## Hf2ZrGa3Al6 (Fmmm)
PET-OMat-S (machine-learned potential) results
cell volume: 838.5 Å³
number of formula units Z: 4

## NaLiPbSnBi₆ (P3m1)
r2SCAN+rVV10 results
conventional cell volume (Z = 2): 650.0 Å³

## KRb2Ag3Sb2 (R-3m)
r2SCAN+D3(BJ) results
unit cell volume (hexagonal axes): 772.8 Å³
number of formula units Z: 3
volume per atom: 32.20 Å³

## BaFe2O4 (Ama2)
r2SCAN+U results
cell volume V: 453.9 Å³
number of formula units Z: 4